Computed values

RhGaSn (F-43m, #216) / DFT (r2SCAN) / imaginary part of the interband dielectric function at 3 eV 16 / imaginary part of the interband dielectric function at 5 eV 6.3
W4AlGe (I422, #97) / r2SCAN+SOC / density of states within about 0.2 eV of the Fermi energy 0.602 states/eV per atom
Mg3Zn2Sn (P4/mmm) / vdW-DF-cx (remark: doubtful: it includes the strain energy of another functional's geometry) / formation energy from the elements -0.1 eV per atom
BiInTe3 (P2_1/m, #11) / r2SCAN+rVV10 / formation energy from the elements -0.2 eV per atom
CsBaPS4 (Pnma, #62), negative charge carriers (e⁻) / r2SCAN + SOC / peak relaxation-time-normalized power factor at room temperature 3.4 ×10¹⁰ W/(m K² s) / peak relaxation-time-normalized power factor at 600 K 9.0 ×10¹⁰ W/(m K² s) / peak relaxation-time-normalized power factor at 900 K 15 ×10¹⁰ W/(m K² s)
Ti2NbVO8 (P2/m, #10) / DFT (r2SCAN) / a 4.633 angstrom / b-axis lattice constant 3.007 angstrom / c 9.321 angstrom / crystal density 4.700 g cm⁻³ / mean nearest-neighbour distance 1.926 angstrom / β angle of the conventional unit cell 90.78 deg
P-4m2 Ga2AsP(112) [zincblende (110)] on Fd-3m Ge(110), fit 2 / r2SCAN+rVV10 / work of separation per unit interface area 2.17 J m-2 / shortest cross-interface distance d_min 2.38 angstrom / interfacial dipole -0.11 eV
weberite Ca2Sb2O7 / DFT (r2SCAN) / 1D u_rms(Ca) at 298 K 0.097 angstrom / 1D u_rms(Sb) at 298 K 0.051 angstrom / 1D u_rms(O) at 298 K 0.083 angstrom
SnB2O3F2 (P31m, #157), S(F) defect / hybrid DFT (HSE06) (remark: further charges may be stable) / charge-state transition level (0/1-) referenced to the VBM 1.77 eV / charge-state transition level (0/1-) under the CBM 4.03 eV
MnVF6 (R-3, #148) / DFT (r2SCAN) / volume per atom 13 Å3/atom
Li3BiO4 (I4/mmm, #139) / DFT-PBEsol / me* 0.59 m_e
NH4Be2(BO3)F2 (R3, #146) / r2SCAN+rVV10 / rms displacement of N along c at 298 K 0.144 angstrom / 298 K rms displacement ⟨u_⊥c²⟩^(1/2) of nitrogen atoms 0.125 angstrom / rms displacement of H along c at 298 K 0.228 angstrom / 298 K rms displacement ⟨u_⊥c²⟩^(1/2) of hydrogen atoms 0.215 angstrom / rms displacement of Be along c at 298 K 0.121 angstrom / 298 K rms displacement ⟨u_⊥c²⟩^(1/2) of beryllium atoms 0.075 angstrom
WAl12 (Im-3, #204), temp. 600 K / DFT (r2SCAN) / frequency ω at which the normalized cumulative κL reaches 50% 78 cm-1 / frequency ω at which the normalized cumulative κL reaches 90% 246 cm-1
CoSnCl5F (P1), at 1 GPa / DFT-PBEsol / highest spin magnetic moment among all atomic sites 2.427 μ_B
FeV2S4 (C2/m, #12) / DFT-PBEsol / density of states within about 0.2 eV of the Fermi energy 0.700 states/eV per atom / spin polarization around the Fermi energy -15.47 % / G_VRH 88.76 GPa / isotropic Young's modulus in the Voigt–Reuss–Hill (VRH) scheme 215.2 GPa / highest spin magnetic moment among all atomic sites 0.686 μ_B / Hill-averaged Poisson ratio 0.212
TiS2 (P6_3/mmc, #194) / r2SCAN+rVV10 / single-layer electron affinity 5.79 eV / geometric thickness of one layer (without vdW radii) 2.81 angstrom / monolayer strain on release from the crystal 0.0 % / center-to-center distance between adjacent layers in the bulk 6.30 angstrom / shortest interlayer contact distance d_min 3.49 angstrom
B-Nb2O5 (C2/c), (100) surface, ending in O over Nb, from the bulk band edges / hybrid DFT (HSE06) / surface IP 8.7 eV; vs lab value: Nb2O5 (phase not stated): surface ionisation energy 7.79 eV
TiAsS (Immm, #71) / DFT (r2SCAN) / formation energy from the elements -1.1 eV per atom
Zn2ZrON2 (P63mc) / DFT (r2SCAN) / magnetic moment 0.0 Bohr magnetons per atom
HfZrNb14 (Cmmm, #65) / DFT (r2SCAN) / Hf-site Vzz 4.34 ×10²¹ V/m² / hafnium electric field gradient (EFG) asymmetry parameter 0.15 / magnitude of CQ(Hf) 354 MHz / highest pure quadrupole resonance frequency of hafnium 75.7 MHz / Zr-site Vzz 1.26 ×10²¹ V/m² / zirconium electric field gradient (EFG) asymmetry parameter 0.07
Ti2MnRh (Fm-3m, #225) / DFT (r2SCAN) / reflectivity at 450 nm 66 % / reflectivity at 550 nm 63 % / reflectivity at 633 nm 60 % / reflectivity at 650 nm 59 %
HfZrO4 (Pc, #7), Sr(Hf)-Mg(Hf), chemically ordered alloy / DFT (r2SCAN) (remark: the host may rearrange around Mg_Hf–Sr_Hf(+1); the host may rearrange around Mg_Hf(+1); a lower state of Mg_Hf(+1) may be missing) / binding energy (positive if bound) for Mg(Hf)[1+] + Sr(Hf)[0] -> (Mg(Hf)-Sr(Hf))[1+] 1.38 eV
TiV2W5 (I4/mmm, #139) / DFT (r2SCAN) / average Bader charge of Ti 1.19 e / average Bader charge of V 0.77 e / average Bader charge of W -0.55 e
InS (Pnnm, #58), positive charge carriers (holes) / HSE06 + SOC / peak relaxation-time-normalized power factor at room temperature 6.9 ×10¹⁰ W/(m K² s) / peak relaxation-time-normalized power factor at 600 K 18 ×10¹⁰ W/(m K² s) / peak relaxation-time-normalized power factor at 900 K 33 ×10¹⁰ W/(m K² s)
V6FeIn (Pm-3, #200) / DFT (r2SCAN) / magnetic ordering temperature in the mean-field approximation 449 K / Weiss temperature θW -827 K / spin wave (SW) bandwidth WSW 195 meV
Ag3Ga (P-6m2, #187) / DFT (r2SCAN) / imaginary part of the interband dielectric function at 0.5 eV 29 / imaginary part of the interband dielectric function at 0.75 eV 65 / imaginary part of the interband dielectric function at 1 eV 68 / imaginary part of the interband dielectric function at 1.25 eV 41 / imaginary part of the interband dielectric function at 1.5 eV 25 / imaginary part of the interband dielectric function at 2 eV 8.0
CeRuAsO (P4/nmm, #129) / DFT (r2SCAN) / lightness in the CIE L*a*b* color space 69 / CIELAB a* 3 / CIELAB b* 7 / colour coordinate C* (CIELAB) 8
C6H17SbN2O5 (P-1, #2) / r2SCAN+D3(BJ) / calculated energy band gap 3.1 eV
TiNb5Mn6 (Immm, #71) / DFT (r2SCAN) / plasma frequency 4.81 eV / root-mean-square Fermi velocity 6.46 ×10⁵ m/s / ρ0λ product 14.6 ×10⁻¹⁶ Ω m² / smallest intraband plasma frequency 4.56 eV / maximum plasma frequency 4.96 eV / ρλ along the most favorable axis 13.9 ×10⁻¹⁶ Ω m²
MnGa2WO8 (Cmmm) / r2SCAN+U / W a-axis RMS displacement at 298 K 0.048 angstrom / square root of the b-axis mean-square displacement of W at 298 K 0.077 angstrom / rms displacement of W along c at 298 K 0.055 angstrom / O a-axis RMS displacement at 298 K 0.068 angstrom / square root of the b-axis mean-square displacement of O at 298 K 0.078 angstrom / rms displacement of O along c at 298 K 0.062 angstrom
Sc3Al (Pm-3m, #221) / SevenNet-0 (machine-learned potential) / B0 64 GPa
TiAl(101) on N-ended Ti3AlN(001) (antiperovskite structure) / r2SCAN+rVV10 / interface separation energy 3.04 J m-2 / adhesion energy Wad (capped at twice the metal's surface energy) 3.04 J m-2 / angle of contact 61 deg / equilibrium interfacial distance d0 2.04 angstrom